First-principles data

According to mBEEF, MgHg$_{2}$Te$_{3}$ [Imm2, #44] has a computed band-gap energy of 0.5 eV.
According to HSE06, Al$_{2}$ScCON [R$\bar{3}$m, #166] has a computed band-gap energy of 1.1 eV.
At the HSE06 level, Sc2Se2Te [Immm] shows a computed band-gap energy of 1.1 eV.
According to HSE06, Ni2CoV3(PO4)6 [P1] has a computed band-gap energy of 1.4 eV.
According to LAK, H$_{4}$NiO$_{2}$F$_{2}$ [C2/m, #12] has a computed band-gap energy of 3.4 eV.
According to r2SCAN, Nb$_{4}$B$_{3}$C$_{2}$ [Cmcm, #63] has a computed band-gap energy of 0.0 eV.
At the PBEsol level, Cs2LiScCl6 [P-3m1] shows a computed band-gap energy of 3.9 eV.
According to PBEsol+SOC, BeMn3Te4 [P3m1] (remark: not the ground state) has a computed band-gap energy of 0.0 eV.
At the r2SCAN+rVV10 level, Ac$_{4}$N$_{2}$Te$_{2}$S [C2/m, #12] shows a computed band-gap energy of 1.1 eV.
At the HSE06 level, Ho$_{2}$SmPmN$_{4}$ [P2/m, #10] (remark: 4f levels left out) shows a computed band-gap energy of 0.7 eV.
According to r2SCAN, Ni$_{9}$HfSi$_{2}$ [P4/mmm, #123] has a computed band-gap energy of 0.0 eV.
At the HSE06 level, Mo$_{2}$Zr$_{3}$TiC$_{3}$ [P3m1, #156] shows a computed band-gap energy of 0.0 eV.
According to HSE06, PtTeS [P3m1, #156] has a computed band-gap energy of 0.0 eV.
At the HISS level, Ag$_{2}$CaSiSe$_{4}$(100) surface [I222, #23] (d$_{slab}$ = 14.1 Å) (remark: doubtful: the cells may differ in a second way, such as a distortion that only some of them made, so their differences needn't come from the stated change) shows a computed band-gap energy of 1.6 eV.
According to PBEsol0, Al$_{3}$NPAs [Imm2, #44] (ε$_{biax}$ = -1% in the (001) plane) has a computed band-gap energy of 1.7 eV.
At the HSE06 level, CoCeSiH [P4/nmm, #129] shows a computed band-gap energy of 0.0 eV.
At the HSE06 level, AuLaSrSe$_{2}$S [Cmcm, #63] shows a computed band-gap energy of 2.1 eV.
At the r2SCAN+D4 level, RbSbO$_{2}$ [C2/c, #15] shows a computed band-gap energy of 2.5 eV.
According to r2SCAN, GaInSc$_{2}$N$_{4}$ [Ima2, #46] (P = 5 GPa) has a computed band-gap energy of 2.4 eV.
At the WC level, YLaO$_{3}$ [R$\bar{3}$, #148] (R$\bar{3}$ site ordering, fraction of unlike pairs = 50%) (remark: doubtful: a label or description may not fit the structure that was computed) shows a computed band-gap energy of 3.8 eV.
At the DD-r2SCANH level, Zn$_{2}$Rb$_{2}$OSe$_{2}$ [C2/m, #12] (under uniaxial strain of -2% in the [100] direction) shows a computed band-gap energy of 4.0 eV.
According to LDA+SOC, Hf4ZnSnC2 [P-6m2] has a computed band-gap energy of 0.0 eV.
According to PBEsol, Cu$_{3}$K$_{2}$RbP$_{2}$ [R$\bar{3}$m, #166] (under uniaxial strain of +0.75% in the [11$\bar{2}$0] direction) has a computed band-gap energy of 1.2 eV.
According to HSE06, UCeNa$_{2}$Te$_{4}$ [P2/m, #10] has a computed band-gap energy of 1.3 eV.
At the HSE06 level, PtF$_{4}$ [P2/c, #13] shows a computed band-gap energy of 3.6 eV.
According to HSE06, Ti$_{3}$C$_{2}$N(010) surface [Immm, #71] (d$_{slab}$ = 8.5 Å) has a computed band-gap energy of 0.0 eV.
According to r2SCAN+rVV10, SeBr2 [Fd-3m] has a computed band-gap energy of 0.0 eV.
At the r2SCAN level, TiP-type HfAs [P6$_{3}$/mmc, #194] shows a computed band-gap energy of 0.0 eV.
According to HSE06, Zr$_{4}$EuCa$_{3}$O$_{12}$ [Pm, #6] has a computed band-gap energy of 1.9 eV.
According to HSE06, TiTaC [Pmmn, #59] (fixed ZrTiC cell) has a computed band-gap energy of 0.0 eV.
At the HSE03 level, Nb$_{4}$TiTaSi$_{4}$ [P4/m, #83] shows a computed band-gap energy of 0.0 eV.
At the HSE06 level, Zn$_{2}$Ag$_{2}$TeO$_{6}$ [C2/m, #12] (P = 16 GPa) shows a computed band-gap energy of 1.6 eV.